{"formula": "Cu2InBSe4", "sg": "I-4", "xc": "r2SCAN, quasi-harmonic to first order", "thermal expansion along c at 300 K by r2SCAN [10⁻⁶/K]": 3.0}